{"compound": "orthorhombic RbBi2IF6", "space_group": "Cmmm", "method": "r2SCAN+rVV10", "total magnetic moment [μB/formula unit]": 0.00}
{"compound": "cristobalite-type BPO4", "space_group": "I-4", "method": "r2SCAN0", "total magnetic moment [μB/formula unit]": 0.00}
{"compound": "orthorhombic IrPtSnSiSb", "space_group": "Pnma", "method": "r2SCAN+rVV10", "total magnetic moment [μB/formula unit]": 0.00}
{"compound": "orthorhombic RaSn intermetallic", "space_group": "Cmcm", "method": "r²SCAN", "total magnetic moment [μB/formula unit]": 0.00}
{"compound": "triclinic MgSiO2(TeO3)", "space_group": "P-1", "method": "r2SCAN+rVV10", "total magnetic moment [μB/formula unit]": 0.00}
{"compound": "orthorhombic vanadium oxydifluoride (VOF2)", "space_group": "Imm2", "method": "BEEF-vdW", "remark": "another spin order may be lower", "total magnetic moment [μB/formula unit]": 1.0}
{"compound": "La2GaAlO6", "space_group": "R-3", "method": "HSE06", "total magnetic moment [μB/formula unit]": 0.00}
{"compound": "trigonal tin antimonide (SnSb)", "space_group": "P-3m1", "method": "vdW-DF-cx", "total magnetic moment [μB/formula unit]": 0.00}
{"compound": "monoclinic Na9H4F5", "space_group": "C2/m", "method": "HSE06+D3", "total magnetic moment [μB/formula unit]": 0.00}
{"compound": "monoclinic silver copper fluoride AgCuF4", "space_group": "C2/c", "method": "r2SCAN+U", "total magnetic moment [μB/formula unit]": 0.00}
{"compound": "monoclinic copper nickel titanium oxide Cu2NiTiO4", "space_group": "C2/m", "method": "r2SCAN+U", "total magnetic moment [μB/formula unit]": 0.00}
{"compound": "hexagonal WB3P5", "space_group": "P63mc", "method": "r²SCAN", "total magnetic moment [μB/formula unit]": 0.00}
{"compound": "trigonal Cr2SnBi4 intermetallic", "space_group": "P-3m1", "method": "r2SCAN+rVV10", "total magnetic moment [μB/formula unit]": 0.00}
{"compound": "RbBO2", "space_group": "R-3m", "method": "r²SCAN", "total magnetic moment [μB/formula unit]": 0.00}
{"compound": "InGaAl2S4", "space_group": "I422", "method": "r²SCAN", "total magnetic moment [μB/formula unit]": 0.00}
{"compound": "orthorhombic K3Au5In intermetallic", "space_group": "Imma", "method": "r²SCAN", "total magnetic moment [μB/formula unit]": 0.00}
{"compound": "orthorhombic strontium cadmium aluminum fluoride SrCdAlF7", "space_group": "Pccn", "method": "r²SCAN", "total magnetic moment [μB/formula unit]": 0.00}
{"compound": "triclinic Sc23TaSe24S24", "space_group": "P1", "method": "r²SCAN", "remark": "the magnetic order is undecided", "total magnetic moment [μB/formula unit]": 1.16}
{"compound": "trigonal zirconium nitride iodide (ZrNI)", "space_group": "P-3m1", "method": "r2SCAN+rVV10", "total magnetic moment [μB/formula unit]": 0.00}
{"compound": "BaCaSb", "space_group": "I4/mmm", "method": "r2SCAN+rVV10", "total magnetic moment [μB/formula unit]": 0.00}
{"compound": "tetragonal rubidium sodium aluminum telluride RbNaAl2Te4", "space_group": "I422", "method": "r2SCAN+rVV10", "total magnetic moment [μB/formula unit]": 0.00}
{"compound": "NbGa3", "space_group": "I4/mmm", "method": "r²SCAN", "total magnetic moment [μB/formula unit]": 0.00}
{"compound": "SiTeS", "space_group": "Cc", "method": "r2SCAN+rVV10", "total magnetic moment [μB/formula unit]": 0.00}
{"compound": "monoclinic sodium nickel titanium oxide Na2NiTiO4", "space_group": "P2/m", "method": "RPBE+U", "remark": "other calculations of this phase find no net moment", "total magnetic moment [μB/formula unit]": 2.0}
{"compound": "trigonal Co3Cu2 intermetallic", "space_group": "P3m1", "method": "r²SCAN", "remark": "another spin order may be lower", "total magnetic moment [μB/formula unit]": 5.47}
{"compound": "CuNi3O4", "space_group": "I4/mcm", "method": "r2SCAN+U+rVV10", "total magnetic moment [μB/formula unit]": 0.00}
{"compound": "tetragonal niobium cobalt antimonide Nb4Co5Sb5", "space_group": "I-4", "method": "r²SCAN", "total magnetic moment [μB/formula unit]": 0.00}
{"compound": "Zn5Te3Se2", "space_group": "P-4m2", "method": "r2SCAN+rVV10", "total magnetic moment [μB/formula unit]": 0.00}
{"compound": "CaSc3CO3", "space_group": "P4/mmm", "method": "r²SCAN", "total magnetic moment [μB/formula unit]": 0.00}
{"compound": "monoclinic ZrCoZn3 intermetallic", "space_group": "P21/m", "method": "r²SCAN", "total magnetic moment [μB/formula unit]": 0.00}
{"compound": "rhombohedral Ga3SiO6", "space_group": "R-3", "method": "r²SCAN", "total magnetic moment [μB/formula unit]": 0.00}
{"compound": "trigonal titanium copper silver fluoride TiCuAgF8", "space_group": "P3m1", "method": "HSEsol", "remark": "another spin order may be lower", "total magnetic moment [μB/formula unit]": 0.80}